We ran PBE+D3(BJ) on Ta2W2Se7Te [P1] (remark: doubtful: it relaxed to a cell whose proportions differ from the given one's by over 8%) and found that its unit cell volume is 252.8 Å³, its number of formula units Z is 1 and its volume per atom is 21.07 Å³. We ran DFT (r2SCAN) on YCu3Se3 [R-3] and found that its unit cell volume (hexagonal axes) is 829.1 Å³ and its number of formula units Z is 6. When calcium magnesium nitride (CaMg2N2) [P-3m1] is calculated with r2SCAN+D4, the unit cell volume is 64.82 Å³ and the number of formula units Z is 1. When Sb4Se2S3 [C2/c] is calculated with r2SCAN+D3(BJ), the unit cell volume is 1080 Å³ and the number of atoms in the cell is 36.